DFT results

AM05 predicts that La2OTe2 (Ibam) has a unit-cell volume (Z = 4) of 547.3 Å³.
MACE-MPA-0+D3(BJ) (machine-learned potential) gives monoclinic As2S2Se (No. 14) (remark: doubtful: it relaxed to a cell whose proportions differ from the given one's by over 8%) a volume of the unit cell (Z = 4) of 470.2 Å³.
r2SCAN+U predicts that VOF (Pca21) has a volume of the conventional unit cell of 131.2 Å³, a number of atoms in the cell of 12 and a volume per atom of 10.93 Å³.
DFT-r2SCAN predicts that monoclinic Hf2Mo2C3 (No. 12) has a cell volume V (Z = 2) of 178.1 Å³.
PET-OMAD-S (machine-learned potential) predicts that tetragonal Na2ScBiSb (No. 129) has a unit cell volume of 300.4 Å³ and a number of atoms in the cell of 10.
DFT-PBEsol predicts that 2H-copper(I) gallium oxide (No. 194) has a cell volume (8 atoms) of 87.53 Å³.
r2SCAN+rVV10 predicts that tetragonal SrCuBiSb (No. 129) has a unit cell volume of 215.5 Å³, a number of atoms in the cell of 8 and a volume per atom of 26.94 Å³.
r2SCAN+rVV10 predicts that monoclinic In7AlAs8 (No. 5) has a unit cell volume of 875.2 Å³, a number of formula units Z of 2 and a volume per atom of 27.35 Å³.